Simulation summary

With PET-OMAD-S (machine-learned potential), we obtain for Al3V2 (space group #12) an average volume per atom of 14.2 Å³/atom.

Calculations on ZnHf2Zr3Ta2O16 (space group P1) with DFT-HSE06 yield a computed lowest direct bandgap of 5.15 eV.

With DFT-r2SCAN, we obtain for Ag4CaAs2 (space group R-3m) a heat of formation of -0.35 eV per atom.

With DFT-r2SCAN, we obtain for NbAuAl (space group P-6m2) an average volume per atom of 16.9 Å³/atom.

Calculations on the (001) surface of Ag2CdSnS4 (space group I-42m) (ending in half a plane of Ag over 2 S, from the bulk band edges) with r²SCAN+rVV10 yield a valence band maximum below the vacuum level of 5.39 eV.

With MACE-MPA-0 (machine-learned potential), we obtain for V3Ti2 (space group #69) a lowest zone-centre optic mode frequency (negative when imaginary) of -49.85 cm^-1.

With r²SCAN+SOC, we obtain for GaTlFr2Cl6 (space group #225) an average volume per atom of 32.0 Å³/atom.

Calculations on an antimony (0001) coating on osmium diboride (110) with r²SCAN+rVV10 yield a W_sep of 1.16 J/m², a Wad (capped at 2γ_metal) of 0.60 J/m², a contact angle of 0 deg and an interfacial separation of 2.17 Å.

With r²SCAN+rVV10, we obtain for a (11-20)-oriented Ga4CdSb4S surface (space group #160) (terminated by Ga4CdSb4S over Ga4CdSb4S) a surface energy per unit area of 0.64 J/m².

Calculations on LaH6P3O6 (space group #2) with DFT-r2SCAN yield an rms vibrational amplitude of lanthanum along a single axis at T = 298 K of 0.099 Å, an rms vibrational amplitude of hydrogen along a single axis at T = 298 K of 0.205 Å, an rms vibrational amplitude of phosphorus along a single axis at T = 298 K of 0.123 Å and an rms vibrational amplitude of oxygen along a single axis at T = 298 K of 0.137 Å.

Calculations on CaNF (space group C2/m) with DFT-r2SCAN yield an elastic constant C46 of -12.4 GPa.

Calculations on an interstitial lithium atom (Li_i) in K8At5Br3 (space group #166) with DFT-HSE06 yield a (+/0) donor level above the valence band of 3.85 eV and a (+/0) donor level below the conduction band of 0.16 eV.

Calculations on a neutral vacancy on the lithium sublattice (V_Li) in antifluorite Li2S (48 atoms/cell) with DFT (LDA) yield a computed largest energy gap near the Fermi level of 3.236 eV and a computed occupied-unoccupied gap of 0.000 eV.

With DFT-HSE06, we obtain for an interstitial silver atom (Ag_i) in amorphous aluminum-silicon-oxygen (25 at.% Al, 12.5 at.% Si and 62.5 at.% O) (mean of the individual site values) (remark: this method failed its lab check; a learned potential made the glass; HSE06 spreads holes too much in silica) an Anderson effective correlation energy U for the 0 charge state of -0.31 eV.

With DFT-r2SCAN, we obtain for Rh4CuGe2 (space group R-3m) a worst-axis ρ0λ of 11.8 ×10⁻¹⁶ Ω m².

Calculations on SrHfO3 (space group P4/mbm) with DFT-r2SCAN yield an average volume per atom of 13.7 Å³/atom.